formula & symmetry & system & functional & result \\
\hline
TiLi$_{3}$KSe$_{4}$ & P$\bar{4}$3m & temperature: 600, doping: 21 & r2SCAN meta-GGA & conductivity effective mass m*$_{c}$ at 600 K for an electron concentration of 10²¹ cm⁻³ 3.70 m_0; electron complexity factor at 600 K and n = 10²¹ cm⁻³ 1.1; (S²σ)_max for electron doping along the highest-PF axis (CRTA, τ = 10 fs, T = 600 K) 23.4 μW/(cm K²); conductivity effective mass m*$_{c}$ at 600 K for a hole concentration of 10²¹ cm⁻³ 2.76 m_0; Fermi surface complexity factor at a hole concentration of 10²¹ cm⁻³ and 600 K 1.4; doping-optimized p-type power factor along the most favorable axis at 600 K for a 10 fs scattering time 28.1 μW/(cm K²) \\
MgO$_{2}$ (magnesium dioxide) & Pnnm & temperature: 600, doping: 21 & r2SCAN meta-GGA & conductivity effective mass m*$_{c}$ at 600 K for an electron concentration of 10²¹ cm⁻³ 1.23 m_0; electron complexity factor at 600 K and n = 10²¹ cm⁻³ 2.0; n-type power factor anisotropy at 600 K (best-axis peak over worst-axis value at the same doping) 1.9; Fermi surface complexity factor at a hole concentration of 10²¹ cm⁻³ and 600 K 3.7; best-to-worst-axis S²σ ratio at 600 K, at the hole concentration that maximizes the best-axis S²σ 12.7 \\